Compound & Symmetry & Method & Remark & Result \\
\hline
cubic trizinc dinitride & - & HSE06+SOC & - & intrinsic charge-carrier density (n$_i$, 600 K) 3.3e+15 cm^-3; intrinsic charge-carrier density (n$_i$, 900 K) 1.3e+17 cm^-3 \\
ThPSe & P4/nmm & r2SCAN+SOC & The undoped crystal's own electrons and holes change the coefficient by 10 μV/K or more up to 10²¹ per cm³ at 300 K, up to 10²¹ at 600 K and up to 10²¹ at 900 K, and the second set's often at heavier doping and lower temperature too. Those values hang on the overlap, and on giving electrons and holes the same relaxation time. r2SCAN can close a real gap & intrinsic charge-carrier density (n$_i$, 300 K) 3.2e+21 cm^-3; intrinsic charge-carrier density (n$_i$, 600 K) 3.2e+21 cm^-3; intrinsic charge-carrier density (n$_i$, 900 K) 3.3e+21 cm^-3 \\
AgIn$_5$Se$_4$S$_4$ & P$\bar{4}$2m, #111 & HSE06+SOC & - & intrinsic charge-carrier density (n$_i$, 900 K) 4e+16 cm^-3 \\
zinc-blende indium monoarsenide & F$\bar{4}$3m, #216 & r2SCAN+SOC & The undoped crystal's own electrons and holes change the coefficient by 10 μV/K or more up to 10¹⁹ per cm³ at 300 K, up to 10¹⁹ at 600 K and up to 10²⁰ at 900 K, and the second set's often at heavier doping and lower temperature too. Those values, of which some even have their sign reversed, hang on the gap, and on giving electrons and holes the same relaxation time. r2SCAN usually makes a gap too narrow. HSE06 gives these bands a gap of 0.32 eV & intrinsic charge-carrier density (n$_i$, 300 K) 1.7e+17 cm^-3; intrinsic charge-carrier density (n$_i$, 600 K) 1e+18 cm^-3; intrinsic charge-carrier density (n$_i$, 900 K) 3e+18 cm^-3 \\
AgAl$_5$Te$_8$ & P$\bar{4}$2m, #111 & r2SCAN+SOC & The undoped crystal's own electrons and holes change the coefficient by 10 μV/K or more up to 10¹⁸ per cm³ at 900 K, and the second set's often at heavier doping and lower temperature too. Those values hang on the gap, and on giving electrons and holes the same relaxation time. r2SCAN usually makes a gap too narrow. HSE06 gives these bands a gap of 1.63 eV & intrinsic charge-carrier density (n$_i$, 900 K) 7.4e+16 cm^-3 \\
AgGaSeS & I2$_1$2$_1$2$_1$, #24 & r2SCAN+SOC & The undoped crystal's own electrons and holes change the coefficient by 10 μV/K or more up to 10¹⁸ per cm³ at 900 K, and the second set's often at heavier doping and lower temperature too. Those values hang on the gap, and on giving electrons and holes the same relaxation time. r2SCAN usually makes a gap too narrow. HSE06 gives these bands a gap of 1.83 eV & intrinsic charge-carrier density (n$_i$, 900 K) 2.4e+16 cm^-3 \\
Sr$_4$SnTe$_5$ & I4/mmm, #139 & HSE06+SOC & - & intrinsic charge-carrier density (n$_i$, 600 K) 9.8e+14 cm^-3; intrinsic charge-carrier density (n$_i$, 900 K) 5.6e+16 cm^-3 \\
Ga$_4$As$_3$N & P$\bar{4}$3m, #215 & r2SCAN+SOC & The undoped crystal's own electrons and holes change the coefficient by 10 μV/K or more up to 10²¹ per cm³ at 300 K, up to 10²¹ at 600 K and up to 10²¹ at 900 K, and the second set's often at heavier doping and lower temperature too. Those values hang on the overlap, and on giving electrons and holes the same relaxation time. r2SCAN can close a real gap. HSE06 gives these bands no gap & intrinsic charge-carrier density (n$_i$, 300 K) 1.1e+20 cm^-3; intrinsic charge-carrier density (n$_i$, 600 K) 1.3e+20 cm^-3; intrinsic charge-carrier density (n$_i$, 900 K) 1.7e+20 cm^-3 \\
Hf2ZrNi4Bi4 & I-42m & r2SCAN+SOC & The undoped crystal's own electrons and holes change the coefficient by 10 μV/K or more up to 10¹⁸ per cm³ at 600 K and up to 10²⁰ at 900 K, and the second set's often at heavier doping and lower temperature too. Those values, of which some even have their sign reversed, hang on the gap, and on giving electrons and holes the same relaxation time. HSE06 gives these bands a gap of 0.63 eV & intrinsic charge-carrier density (n$_i$, 300 K) 4.2e+14 cm^-3; intrinsic charge-carrier density (n$_i$, 600 K) 4.9e+17 cm^-3; intrinsic charge-carrier density (n$_i$, 900 K) 7.5e+18 cm^-3 \\
MgBe$_2$As$_2$ & P$\bar{3}$m1, #164 & HSE06+SOC & - & intrinsic charge-carrier density (n$_i$, 600 K) 7.2e+15 cm^-3; intrinsic charge-carrier density (n$_i$, 900 K) 2.2e+17 cm^-3 \\
LiBaAs & P$\bar{6}$m2, #187 & r2SCAN+SOC & The undoped crystal's own electrons and holes change the coefficient by 10 μV/K or more up to 10¹⁸ per cm³ at 900 K, and the second set's often at heavier doping and lower temperature too. Those values hang on the gap, and on giving electrons and holes the same relaxation time. r2SCAN usually makes a gap too narrow. HSE06 gives these bands a gap of 1.20 eV & intrinsic charge-carrier density (n$_i$, 600 K) 2.1e+15 cm^-3; intrinsic charge-carrier density (n$_i$, 900 K) 1.7e+17 cm^-3 \\
SmIrSi$_3$ & I4mm, #107 & HSE & - & intrinsic charge-carrier density (n$_i$, 300 K) 3.4e+21 cm^-3; intrinsic charge-carrier density (n$_i$, 600 K) 3.5e+21 cm^-3; intrinsic charge-carrier density (n$_i$, 900 K) 3.5e+21 cm^-3 \\
Cu$_2$MgSn$_3$S$_8$ & R$\bar{3}$m, #166 & HSE06+SOC & - & intrinsic charge-carrier density (n$_i$, 900 K) 3.9e+16 cm^-3 \\
Mg$_2$HgTe$_3$ & Cc, #9 & HSE06+SOC & - & intrinsic charge-carrier density (n$_i$, 900 K) 3.7e+14 cm^-3 \\
Ag$_3$NSeO$_3$ & R3c, #161 & r2SCAN+SOC & The undoped crystal's own electrons and holes change the coefficient by 10 μV/K or more up to 10¹⁹ per cm³ at 900 K, and the second set's often at heavier doping and lower temperature too. Those values, of which some even have their sign reversed, hang on the gap, and on giving electrons and holes the same relaxation time. r2SCAN usually makes a gap too narrow. HSE06 gives these bands a gap of 1.84 eV & intrinsic charge-carrier density (n$_i$, 600 K) 2.3e+16 cm^-3; intrinsic charge-carrier density (n$_i$, 900 K) 8.3e+17 cm^-3 \\
SrCaMgP$_2$ & Cmc2$_1$, #36 & r2SCAN+SOC & - & intrinsic charge-carrier density (n$_i$, 900 K) 7.6e+15 cm^-3 \\